DFT-r2SCAN predicts that BSc3Sn in #221 has a mean linear thermal expansion (1000 K) of 10.2 ppm/K and a mean linear thermal expansion (1300 K) of 10.2 ppm/K.